Simulation summary

Compound  Symmetry  Case  Functional  Thermopower at 600 K for electron doping of 10²¹ cm⁻³ in the DOS scattering model [uV/K]  p-type Seebeck coefficient S (p = 10²¹ cm⁻³, T = 600 K, τ⁻¹ ∝ DOS) [uV/K]
Li3Hf3Ta2Co5Ge5  R3m  temperature: 600, bands: hse06, doping: 21  Boltzmann transport with scattering in proportion to the density of states (r²SCAN's bands fitted to HSE06's, with spin-orbit coupling)  -147  110